Crystal, Symmetry, Method, Result
trigonal CoAg6Sn, P31m, r2SCAN, cell volume V (Z = 9) 1253 Å³
cubic Ge2ZrTiO6, Fm-3m, MACE-MPA-0 (machine-learned potential), unit cell volume 521.2 Å³; number of formula units Z 4
cubic Ni3Ga, Pm-3m, PBEsol, unit cell volume 43.95 Å³; number of atoms in the cell 4
trigonal MgZn2S3, P3m1, PET-OMAD-S (machine-learned potential), volume of the conventional unit cell 243.4 Å³; number of atoms in the cell 12
rhombohedral CsBe2AcF8, R-3, r2SCAN, unit-cell volume (hexagonal axes) 601.6 Å³; number of formula units Z 3; volume per atom 16.71 Å³
Pb4S3Se, P4/mmm, PET-OMat-S (machine-learned potential), cell volume V 222.8 Å³; number of formula units Z 1
Ca2ZnN2, I4/mmm, r²SCANh, volume of the conventional unit cell (Z = 2) 159.3 Å³; volume per atom 15.93 Å³
Ca2AuBi, Fm-3m, revTPSS, volume of the unit cell (16 atoms) 428.6 Å³